Computed values

## orthorhombic ordered In0.25Al0.75P0.25As0.75 (No. 25), -2.4% uniaxial strain along [001]
HSE06 results
calculated direct band gap: 1.960 eV
energy difference ΔE with respect to the unstrained lattice: 3.072 meV atom⁻¹
σ (uniaxial, tension positive): -1.691 GPa

## R-Nb2O5 (No. 12), +5.4% shear strain between [010] and [001]
PBEsol results
calculated direct band gap: 2.878 eV
observed: unstrained Nb2O5 (orthorhombic, Pbam): band gap 3.5 eV

## tetragonal AgAlSc4Se8 (No. 111), +1.2% uniaxial strain along [100]
LDA results
calculated direct band gap: 1.637 eV

## orthorhombic CsGaTe2 (No. 40), +1.5% shear strain between [100] and [001]
MN12-SX results
calculated direct band gap: 2.017 eV

## tetragonal MoO8SiY2 (No. 82), -1.2% biaxial strain in the (001) plane
HISS+SOC results
calculated direct band gap: 4.594 eV

## monoclinic Cd2PbS3 (No. 15)
HSE06 results
calculated direct band gap: 1.833 eV

## Y6ScGaN8 (P2/m)
mBJ results
calculated direct band gap: 1.287 eV

## rhombohedral ordered Cd0.2Zn0.8S0.4Te0.6 (No. 160)
rMS-RPBEl results
calculated direct band gap: 0.729 eV

## tetragonal Ga2O6Sr3 (No. 139)
GW (G₀W₀@r2SCAN) results
calculated direct band gap: 3.704 eV

## rhombohedral GaInO4Zn (No. 160), -1% biaxial strain in the (10-10) plane
SOGGA11 results
calculated direct band gap: 1.563 eV
observed: unstrained GaInO4Zn (R-3m): band gap 3.5 eV (single crystal)

## Hf3Sn2S5Se5 (P3m1)
rVV10 results
calculated direct band gap: 1.115 eV

## tetragonal NbO8YZr2 (No. 82)
r2SCANh results
calculated direct band gap: 5.044 eV

## trigonal Ba2S3Sr (No. 164)
HSE06 results
calculated direct band gap: 3.435 eV

## tetragonal Mg2P2Sr (No. 139)
HSE06 results
calculated direct band gap: 1.979 eV

## tetragonal Al3B2Sb5 (No. 119), -3% biaxial strain in the (001) plane
LAK results
calculated direct band gap: 0.630 eV

## perovskite GaLuO3
mBJ results
calculated direct band gap: 5.851 eV